Computed values

| compound | symmetry | system | theory | remark | result |
|---|---|---|---|---|---|
| Ca-Bi compound Ca2Bi3 | C2/m | - | PET-OMat-S (machine-learned potential) | - | B0 38 GPa |
| TmYAg2Te4 (thulium yttrium silver telluride) | Cmm2 | - | r²SCAN+rVV10 | - | c-axis hole effective mass 0.36 m_e; b-axis hole mass mh,b 0.48 m_e; mh* along a 0.48 m_e |
| β-LiAsSe2 | - | - | r²SCAN | - | largest longitudinal piezoelectric stress constant 0.40 C m⁻²; longitudinal piezoelectric d constant maximised over direction 13.4 pC/N; largest piezoelectric shear constant d 23.6 pC/N; magnitude of the hydrostatic piezoelectric coefficient dh 6.8 pC/N; maximum longitudinal piezoelectric voltage coefficient 97.5 mV m/N; max. thickness-mode k² 3.0 % |
| stannite Cu2ZnSnS4 | - | - | r²SCAN | - | highest LO frequency of the IR-active modes 356 cm^-1 |
| WTeSe | C2/m | - | rev-vdW-DF2 | - | volume 23.8 A^3/atom |
| cubic K2PtBr6 | - | holes | HSE06+SOC | - | Seebeck coefficient at 300 K and a carrier concentration of 1e+18 cm⁻³ 635 uV/K; Seebeck coefficient at 300 K and a carrier concentration of 1e+19 cm⁻³ 438 uV/K; Seebeck coefficient at 300 K and a carrier concentration of 1e+20 cm⁻³ 255 uV/K |
| Ba2CaPo3 | P-3m1 | - | r²SCAN+rVV10 | - | energy above hull (E_hull) 19 meV per atom; cohesion energy 4.10 eV/atom; ρ 6.26 g cm⁻³; ΔHf (incl. SOC) -1.665 eV/atom |
| Rb2TeI2Br4 | I4/m | - | r²SCAN+rVV10 | - | energy above hull (E_hull) 4 meV per atom; cohesion energy 2.53 eV/atom; ρ 4.35 g cm⁻³; ΔHf (incl. SOC) -1.073 eV/atom |
| Nb3VTe8 (niobium vanadium telluride) | P-6m2 | - | rVV10 | - | calculated band gap Eg 0.00 eV |
| AlBS3 | Cmc21 | T = 600 K | r²SCAN+rVV10 | - | grain-interior phonon thermal conductivity parallel to a at 100 nm grain size 9.9 W/m-K; κL along b in a single 100 nm grain 0.60 W/m-K; phonon thermal conductivity in the c direction inside one 100 nm grain 7.4 W/m-K |
| Li2BiO2(IO3) | Pnnm | - | r²SCAN | - | ρ 5.67 g cm⁻³; decomposition energy (negative if stable) 91 meV per atom; cohesion energy 3.57 eV/atom |
| Ca3Mn2O7 | Cmc21 | - | r²SCAN+U shifted to the HSE06 gap | - | long-wavelength refractive index 2.34; high-frequency relative permittivity 5.46; refractive index at 589 nm 2.51; birefringence Δn at long wavelengths 0.025; birefringence at 589 nm 0.082; direct absorption onset at α = 1 μm⁻¹ 2.81 eV |
| Rb3HgNi2F9 (rubidium mercury nickel fluoride) | P-3m1 | - | r²SCAN+U | - | total magnetic moment per atom 0.00 μB per atom |
| Y-Sc-Pd compound YSc2Pd3 | P4/mmm | - | phonons alone in r²SCAN, at 300 K | - | electron mean free path λ at 300 K (r2SCAN, with any SOC correction) 7.0 nm; electron-phonon resistivity ρe-ph at T = 300 K 13.44 μΩ·cm |
| TiNiAl5 | P4/mmm | Pt substituting for Ni, 1 in 4 | DFT-LDA | - | average DOS within approximately ±0.4 eV of the Fermi level 0.495 states/eV per atom |
| Ta3AlC2 (0001)/LiB3O5 (100) interface | - | - | r²SCAN+rVV10 | this method failed a lab check: work of separation | work per unit area to separate the interface into two free surfaces 1.30 J/m^2 |
| LuRuB2 (lutetium ruthenium boride) | Pnma | - | r²SCAN | - | avg. Bader vol. (Lu) 12.7 Å³; avg. Bader vol. (Ru) 16.6 Å³; avg. Bader vol. (B) 9.1 Å³ |
| Cs2SbCl4F2 | P-1 | - | HSE | - | calculated band gap Eg 1.11 eV |
| CePuCl6 (cerium plutonium chloride) | P-6 | - | HSE | - | magnitude of the largest Pu magnetic moment within atomic spheres 4.80 μB; magnitude of the largest Ce magnetic moment within atomic spheres 0.99 μB |
| Nb-Mo compound NbMo4 | Fmmm | - | r²SCAN | - | average DOS within approximately ±0.4 eV of the Fermi level 0.505 states/eV per atom; highest phonon frequency at q = 0 for the cell used in the calculation 267.9 cm^-1 |
| BaLa2In2S7 (barium lanthanum indium sulfide) | Pbam | based on the r2SCAN crystal structure | G0W0 from r²SCAN, plus r²SCAN's shift by spin-orbit coupling | - | calculated direct band gap 2.59 eV |
| ordered Ta0.875Nb0.125 | I4/mmm | - | r²SCAN | - | free-carrier plasma frequency 7.74 eV; rms electron group velocity at EF 5.77 ×10⁵ m/s; interconnect figure of merit ρλ 4.95 ×10⁻¹⁶ Ω m²; min. plasma freq. 7.26 eV; maximum plasma energy ħω_p 7.97 eV; ρ0λ along the best axis 4.61 ×10⁻¹⁶ Ω m² |
| C15H10N4 | P-1 | - | r²SCAN+rVV10 | - | elastic modulus c24 -2.3 GPa; elastic modulus c25 -0.5 GPa; elastic modulus c26 1.6 GPa; elastic modulus c34 5.5 GPa; elastic modulus c35 1.7 GPa; elastic modulus c36 1.5 GPa |
| Ge2AsTe4 | C2/m | (001) surface, ending in Te over Ge | r²SCAN+rVV10 | - | workfunction 4.74 eV |
| CsAg2AuS2 (cesium silver gold sulfide) | C2/m | - | r²SCAN+rVV10 | - | ΔEf -0.51 eV/atom |
| GaSiTe3 | P-31m | - | HSE06+SOC | - | undoped conductivity σ along lattice vector a divided by scattering time τ at 300 K 0.00084 ×10¹⁸ per Ω m s; undoped conductivity σ along lattice vector a divided by scattering time τ at 600 K 0.13 ×10¹⁸ per Ω m s; undoped conductivity σ along lattice vector a divided by scattering time τ at 900 K 0.90 ×10¹⁸ per Ω m s; ratio of c-axis electrical conductivity to relaxation time at 300 K without doping 0.00037 ×10¹⁸ per Ω m s; ratio of c-axis electrical conductivity to relaxation time at 600 K without doping 0.063 ×10¹⁸ per Ω m s; ratio of c-axis electrical conductivity to relaxation time at 900 K without doping 0.55 ×10¹⁸ per Ω m s |
| CeAgGe (cerium silver germanide) | P63mc | T = 300 K | r²SCAN | - | frequency below which phonons contribute 50% of κL in 100 nm grains 55 cm^-1; frequency below which phonons contribute 90% of κL in 100 nm grains 108 cm^-1 |
| RbAg2Br2Cl | P21/m | - | r²SCAN+rVV10 shifted to the HSE06 gap | - | direct absorption onset at α = 1 μm⁻¹ 3.12 eV; calculated absorption edge offset above Eg 0.16 eV; direct absorption onset at α = 10 μm⁻¹ 4.09 eV; direct-transition absorption coefficient α(589 nm) 0.00 per μm; ideal solar cell efficiency for a 0.5 μm thick absorber with direct absorption only 3.3 % |
| Au-In-Sn compound Au4In3Sn3 | P3m1 | - | r²SCAN | - | cell length a 4.537 Å; c-axis lattice parameter 13.29 Å; ρ 10.43 g cm⁻³; average distance from each atom to its closest neighbor 2.822 Å |
| NdWN3 (neodymium tungsten nitride) | Pna21 | - | r²SCAN | - | ΔEf -1.16 eV/atom |
| Sm-Ga compound Sm3Ga | Pm-3m | - | r²SCAN | - | ħΩ_p 4.0 eV; vF,rms 0.38 ×10⁶ m/s; logarithmic average phonon frequency ω_log 6.7 meV; ħω̄_2 8.3 meV; λ⟨(ħω)²⟩ 100 meV²; phonon energy ħω where cumulative λ(ω) reaches λ/2 7.0 meV |
| Ca-Au-Ga compound CaAu2Ga6 | P4/mmm | - | r²SCAN | - | interband contribution to ε2 at 0.5 eV 76; interband contribution to ε2 at 0.75 eV 69; interband contribution to ε2 at 1 eV 79; interband contribution to ε2 at 1.25 eV 58; interband contribution to ε2 at 1.5 eV 43; interband contribution to ε2 at 2 eV 27 |